{"compound": "magnesium cerium neodymium silicide (Mg4CeNdSi4)", "space_group": "I4/mmm", "method": "PET-OMat-S (machine-learned potential)", "unit cell volume [Å³]": 416.3, "number of formula units Z": 2, "volume per atom [Å³]": 20.82}
{"compound": "K3Rb3H4F2", "space_group": "C2", "method": "PBEsol", "unit cell volume [Å³]": 541.7, "number of formula units Z": 2}
{"compound": "Ba3Sr2Pd intermetallic", "space_group": "Immm", "method": "r²SCAN", "unit cell volume (12 atoms) [Å³]": 641.4}
{"compound": "Ga2PAs", "space_group": "P21/m", "method": "r²SCAN", "volume of the conventional unit cell [Å³]": 173.4, "number of formula units Z": 2}
{"compound": "mercury zinc cadmium sulfide (HgZn2CdS4)", "space_group": "Pm", "method": "PET-MAD-S 1.6+D3(BJ) (machine-learned potential)", "unit cell volume [Å³]": 177.1, "number of formula units Z": 1}
{"compound": "CoAgCuAl intermetallic", "space_group": "I-4m2", "method": "PET-OMat-S (machine-learned potential)", "unit cell volume [Å³]": 108.4, "number of formula units Z": 2}
{"compound": "AlGa intermetallic", "space_group": "R-3m", "method": "OFR2", "volume of the unit cell (hexagonal axes) [Å³]": 98.38, "number of formula units Z": 3}
{"compound": "ZrTe2", "space_group": "P63mc", "method": "r2SCAN+D3(BJ)", "cell volume V [Å³]": 188.9, "number of formula units Z": 2}
{"compound": "rubidium gold telluride (Rb3AuTe)", "space_group": "P63/m", "method": "r2SCAN+rVV10", "unit cell volume [Å³]": 408.6, "number of atoms in the cell": 10}
{"compound": "GaAl3Zn4Ag4Te12", "space_group": "P1", "method": "PET-OMat-S (machine-learned potential)", "cell volume V [Å³]": 742.7, "number of formula units Z": 1, "volume per atom [Å³]": 30.95}
{"compound": "zirconium chloride (ZrCl2)", "space_group": "R-3", "method": "r2SCAN+D4", "unit cell volume (hexagonal axes) [Å³]": 1293, "number of atoms in the cell": 54}
{"compound": "Y3Pd2Sn4 intermetallic", "space_group": "C2/m", "method": "r²SCAN", "unit cell volume (18 atoms) [Å³]": 431.5, "volume per atom [Å³]": 23.97}
{"compound": "La2PdCuAl4", "space_group": "Amm2", "method": "PBEsol", "unit cell volume (Z = 2) [Å³]": 326.1}
{"compound": "Mn7Fe intermetallic", "space_group": "I4/mmm", "method": "SevenNet-0 (machine-learned potential)", "volume of the unit cell [Å³]": 172.7, "number of atoms in the cell": 16}
{"compound": "MgHgGePbP4", "space_group": "I-4", "method": "r²SCAN", "cell volume [Å³]": 389.8, "number of formula units Z": 2}
{"compound": "V6Ge2Si", "space_group": "P-62m", "method": "r²SCAN", "conventional cell volume [Å³]": 126.0, "number of atoms in the cell": 9}
{"compound": "HgAg2GeSeS3", "space_group": "Pmn21", "method": "r2SCAN+rVV10", "conventional cell volume [Å³]": 374.1, "number of atoms in the cell": 16}
{"compound": "cesium copper manganese oxide (Cs2Cu3MnO4)", "space_group": "Ibam", "method": "PBE+U", "unit cell volume [Å³]": 698.8, "number of formula units Z": 4, "volume per atom [Å³]": 17.47}
{"compound": "LuTaOs2 intermetallic", "space_group": "Fm-3m", "method": "r²SCAN", "volume of the conventional unit cell [Å³]": 270.1, "number of formula units Z": 4}
{"compound": "barium zirconium rhenium oxide (Ba2ZrReO6)", "space_group": "I4/mcm", "method": "r²SCAN", "volume of the conventional unit cell (40 atoms) [Å³]": 560.0}
{"compound": "ScHgCsSeS2", "space_group": "Cmcm", "method": "HSEsol", "unit cell volume [Å³]": 652.1, "number of atoms in the cell": 24}
{"compound": "K2ZnTe2", "space_group": "Ibam", "method": "PET-OMat-S (machine-learned potential)", "unit cell volume (Z = 4) [Å³]": 738.2}
{"compound": "KHSO4", "space_group": "P21/c", "method": "r2SCAN+rVV10", "unit cell volume (Z = 4) [Å³]": 365.1}
{"compound": "titanium copper gallium nitride (Ti4CuGaN2)", "space_group": "P-6m2", "method": "r²SCAN", "volume of the conventional unit cell (Z = 1) [Å³]": 101.1, "volume per atom [Å³]": 12.64}
{"compound": "Mg4TlBi3 intermetallic", "space_group": "P4/mmm", "method": "r²SCAN", "conventional cell volume [Å³]": 249.4, "number of atoms in the cell": 8}
{"compound": "copper niobium oxide (CuNbO3)", "space_group": "R-3", "method": "HSE06", "unit cell volume (hexagonal axes, 30 atoms) [Å³]": 353.6}
{"compound": "Sn6SiC", "space_group": "P3m1", "method": "PET-OMat-S (machine-learned potential)", "unit cell volume (8 atoms) [Å³]": 233.9}
{"compound": "Sc2ZnIn intermetallic", "space_group": "P4/mmm", "method": "r²SCAN", "unit cell volume [Å³]": 82.08, "number of formula units Z": 1}
{"compound": "vanadium tin selenide (VSn3Se8)", "space_group": "P-3m1", "method": "LDA", "unit-cell volume (12 atoms) [Å³]": 280.4}
{"compound": "ScCu5 intermetallic", "space_group": "P6/mmm", "method": "HISS+SOC", "cell volume V [Å³]": 85.29, "number of atoms in the cell": 6, "volume per atom [Å³]": 14.22}
{"compound": "YAsV2O8", "space_group": "I-4m2", "method": "PET-OMat-S (machine-learned potential)", "unit-cell volume (Z = 2) [Å³]": 315.2, "volume per atom [Å³]": 13.13}
{"compound": "wurtzite HgS", "method": "PBEsol", "volume of the conventional unit cell (Z = 2) [Å³]": 102.0, "volume per atom [Å³]": 25.50}